Simulation summary

Q: What does PET-MAD-S 1.6+D3(BJ) (machine-learned potential) give for In6GaAs7 (space group R3m)?
A: The cell volume (hexagonal axes, Z = 3) is 1143 Å³ and the volume per atom is 27.21 Å³.

Task: estimate the HSE06+D3 result for (NH4)2PdCl6 (space group Fm-3m).
Answer: cell volume (68 atoms) 913.2 Å³ and volume per atom 13.43 Å³

Task: estimate the DFT (PBEsol) result for 2H-Ag.
Answer: cell volume (2 atoms) 33.38 Å³

Task: estimate the r2SCAN meta-GGA result for tetragonal TaNbRu4Cu2 (space group No. 139).
Answer: cell volume 223.9 Å³, number of atoms in the cell 16 and volume per atom 13.99 Å³